First-principles data

## YPtZn<sub>4</sub> (space group Cmcm)
r²SCAN results
E<sub>hull</sub>: 101 meV/atom
cohesive energy E<sub>c</sub>: 3.10 eV/atom
N(E<sub>F</sub>): 0.45 per eV per atom
γ<sub>bare</sub>: 6.30 mJ/(mol K²)
calculated density: 8.65 g/cc
ΔH<sub>f</sub> (incl. SOC): -0.482 eV/atom

## MnGe<sub>2</sub>Te<sub>4</sub> (space group R-3m)
r²SCAN+rVV10 results
E<sub>hull</sub>: 5 meV/atom
cohesive energy E<sub>c</sub>: 3.30 eV/atom
N(E<sub>F</sub>): 0.31 per eV per atom
γ<sub>bare</sub>: 5.18 mJ/(mol K²)
calculated density: 6.22 g/cc
ΔH<sub>f</sub> (incl. SOC): -0.207 eV/atom

## La<sub>2</sub>ZnSi (space group Imm2)
r²SCAN results
E<sub>hull</sub>: 61 meV/atom
cohesive energy E<sub>c</sub>: 4.04 eV/atom
N(E<sub>F</sub>): 0.49 per eV per atom
γ<sub>bare</sub>: 4.64 mJ/(mol K²)
calculated density: 6.19 g/cc

## Mg3Ru (space group Pmmn)
r²SCAN results
E<sub>hull</sub>: 86 meV/atom
cohesive energy E<sub>c</sub>: 2.86 eV/atom
N(E<sub>F</sub>): 0.35 per eV per atom
γ<sub>bare</sub>: 3.28 mJ/(mol K²)
calculated density: 4.20 g/cc

## NiPt<sub>8</sub>Al<sub>2</sub> (space group C2/m)
r²SCAN results
E<sub>hull</sub>: 81 meV/atom
cohesive energy E<sub>c</sub>: 5.70 eV/atom
N(E<sub>F</sub>): 0.72 per eV per atom
γ<sub>bare</sub>: 18.7 mJ/(mol K²)
calculated density: 17.28 g/cc
ΔH<sub>f</sub> (incl. SOC): -0.466 eV/atom

## Rh8Ir (space group I4/mmm)
r²SCAN results
E<sub>hull</sub>: 0.0 meV/atom
cohesive energy E<sub>c</sub>: 5.64 eV/atom
N(E<sub>F</sub>): 1.11 per eV per atom
γ<sub>bare</sub>: 23.49 mJ/(mol K²)
calculated density: 13.61 g/cc
ΔH<sub>f</sub> (incl. SOC): -0.016 eV/atom

## Fe2Cu2Al3 (space group Cmmm)
r²SCAN results
E<sub>hull</sub>: 46 meV/atom
cohesive energy E<sub>c</sub>: 4.18 eV/atom
N(E<sub>F</sub>): 0.27 per eV per atom
γ<sub>bare</sub>: 4.41 mJ/(mol K²)
calculated density: 5.92 g/cc

## Ag<sub>3</sub>ZrCl<sub>8</sub> (space group C222)
r²SCAN+rVV10 results
E<sub>hull</sub>: 34 meV/atom
cohesive energy E<sub>c</sub>: 3.42 eV/atom
N(E<sub>F</sub>): 0.36 per eV per atom
γ<sub>bare</sub>: 10.2 mJ/(mol K²)
calculated density: 3.89 g/cc